formula; space group; system; functional; remark; result
HfZr4N; C2/c; (100) surface; DFT-r2SCAN; on (100), nearest to Zr; "H2O dissociation barrier relative to the adsorbed molecule at the r2SCAN level 0.08 eV; ETS(H2O dissociation, r²SCAN) -1.152 eV"
neodymium bismuth telluride Nd3BiTe2; No. 65; (010)-oriented surface; DFT-r2SCAN; on the Nd2BiTe side of (010), O next to Nd, H to Bi and Nd; "H2O dissociation barrier relative to the adsorbed molecule at the r2SCAN level 1.12 eV; r2SCAN E_act for surface dissociation of H2O (gas-phase initial state) 0.37 eV; ETS(H2O dissociation, r²SCAN) 0.372 eV"